First-principles data

Y2PtZn in Fm-3m, cubic
functional: r²SCAN
interband imaginary permittivity ε″ at 0.5 eV: 136
interband imaginary permittivity ε″ at 0.75 eV: 61
interband imaginary permittivity ε″ at 1 eV: 24
interband imaginary permittivity ε″ at 1.25 eV: 11
interband imaginary permittivity ε″ at 1.5 eV: 6.5
interband imaginary permittivity ε″ at 2 eV: 6.7

Tl2PuI4Br2 in C2/m, monoclinic
functional: r2SCAN+rVV10
saturation magnetisation μ_0M_s: 0.13 T

CuPt-ordered InGaAs2 in R3m, electrons
functional: HSE06 + spin-orbit coupling
Seebeck coefficient α for a doping density of 1e+18/cm³ at 900 K: -208 μV K⁻¹
Seebeck coefficient α for a doping density of 1e+19/cm³ at 900 K: -122 μV K⁻¹

scheelite-type LuVO4 in I41/a, tetragonal, missing O atom
functional: r2SCAN with HSE06 band edges
unpaired-spin count for q = +2: 0.00
unpaired-spin count for q = +1: 1